We ran WC on intermetallic Ba3Sr in Fm-3m, cubic and found that its cell volume V is 839.8 Å³ and its number of atoms in the cell is 16.

We ran r2SCAN on intermetallic ScPdIn5 in P4/mmm, tetragonal and found that its cell volume V is 156.1 Å³ and its number of atoms in the cell is 7.

When titanium hafnium tantalum silicide (TiHf2TaSi4) in Pmmm, orthorhombic is calculated with PBEsol, the cell volume V (Z = 1) is 127.0 Å³.

We ran r2SCAN on platinum lithium silicide (PtLiSi) in F-43m, cubic and found that its cell volume V (Z = 4) is 185.6 Å³ and its volume per atom is 15.46 Å³.

When francium zirconium telluride (Fr4ZrTe4) in Fmm2, orthorhombic is calculated with PET-MAD-S 1.6 (machine-learned potential), the cell volume V is 1919 Å³ and the number of formula units Z is 4.

When MnP-type iridium monosilicide in Pnma, orthorhombic is calculated with PBE, the cell volume V is 115.4 Å³, the number of formula units Z is 4 and the volume per atom is 14.42 Å³.

When TiV2O6 in P42/mnm is calculated with r2SCAN+U, the cell volume V is 180.5 Å³, the number of formula units Z is 2 and the volume per atom is 10.03 Å³.

When copper germanide (Cu5Ge) in Cmmm, orthorhombic is calculated with r2SCAN, the cell volume V (Z = 2) is 144.5 Å³.

We ran r2SCAN+U on Mo2NF3 in Amm2 and found that its cell volume V is 162.2 Å³ and its number of formula units Z is 2.

When lithium ytterbium tungsten oxide (LiYbW2O8) in P2/c, monoclinic is calculated with r2SCAN, the cell volume V is 286.6 Å³, the number of formula units Z is 2 and the volume per atom is 11.94 Å³.

We ran r2SCAN on yttrium rhodium iridium germanide (YRhIrGe2) in I-4m2, tetragonal and found that its cell volume V is 174.6 Å³ and its number of formula units Z is 2.

When HfS2 (hafnium disulfide) in R-3m, rhombohedral is calculated with r2SCAN, the cell volume V (hexagonal axes) is 217.2 Å³ and the number of formula units Z is 3.

When intermetallic Sr4Sc4In3Ga in I4mm, tetragonal is calculated with PET-OMat-S (machine-learned potential), the cell volume V is 760.3 Å³ and the number of formula units Z is 2.

We ran r2SCAN on intermetallic SrMg2Ag3 in P6/mmm, hexagonal and found that its cell volume V (Z = 1) is 136.7 Å³.

We ran PET-OMAD-S (machine-learned potential) on yttrium selenide (Y3Se2) in R-3c, rhombohedral and found that its cell volume V (hexagonal axes, Z = 6) is 790.4 Å³.

We ran r2SCAN on Y2OSeF2 in P63/m and found that its cell volume V (36 atoms) is 574.2 Å³ and its volume per atom is 15.95 Å³.

When Be2(NO3)3F in C2, monoclinic is calculated with r2SCAN+rVV10, the cell volume V (30 atoms) is 477.0 Å³.

When scandium tin silicide (Sc6Sn2Si) in P-62m, hexagonal is calculated with PBEsol, the cell volume V is 195.8 Å³ and the number of atoms in the cell is 9.

We ran LDA on copper tin oxide (CuSnO2) in P4mm, tetragonal and found that its cell volume V is 58.23 Å³ and its number of atoms in the cell is 4.

We ran r2SCAN on intermetallic VWMo in P3m1, trigonal and found that its cell volume V is 44.70 Å³, its number of atoms in the cell is 3 and its volume per atom is 14.90 Å³.

When 2H epsilon-gallium selenide is calculated with SevenNet-0+D3(BJ) (machine-learned potential), the cell volume V (8 atoms) is 198.4 Å³.

When β-tin silicon is calculated with PBE, the cell volume V is 61.39 Å³ and the number of atoms in the cell is 4.

When Zn2TiGeO6 in R3, rhombohedral is calculated with r2SCAN+rVV10, the cell volume V (hexagonal axes, Z = 3) is 293.3 Å³.

We ran r2SCAN+rVV10 on Fr4Sb2S5 in C2 and found that its cell volume V (22 atoms) is 880.0 Å³.

When In4GaP2As3 in C2, monoclinic is calculated with r2SCAN+D3(BJ)-ATM, the cell volume V is 516.1 Å³, the number of formula units Z is 2 and the volume per atom is 25.81 Å³.

When Ba3Sc2ZrO9 in P-3m1 is calculated with MACE-MPA-0 (machine-learned potential), the cell volume V is 225.9 Å³, the number of formula units Z is 1 and the volume per atom is 15.06 Å³.

When La2Sb in I4/mmm is calculated with PBE, the cell volume V (12 atoms) is 403.7 Å³ and the volume per atom is 33.64 Å³.

We ran PET-OMAD-S (machine-learned potential) on Al2NP in R-3m, rhombohedral and found that its cell volume V (hexagonal axes) is 141.9 Å³ and its number of formula units Z is 3.

When cubic perovskite cesium lead bromide is calculated with PBE, the cell volume V (Z = 1) is 216.7 Å³.

We ran LDA on intermetallic RhCo3Ni4Al8 in P4/mmm, tetragonal and found that its cell volume V is 182.5 Å³ and its number of atoms in the cell is 16.

When Ba2CdSeO6 in Fm-3m, cubic is calculated with rev-vdW-DF2, the cell volume V (Z = 4) is 554.0 Å³ and the volume per atom is 13.85 Å³.

When Mg2ZnN2 in I4/mmm is calculated with r2SCAN, the cell volume V (Z = 2) is 118.4 Å³ and the volume per atom is 11.84 Å³.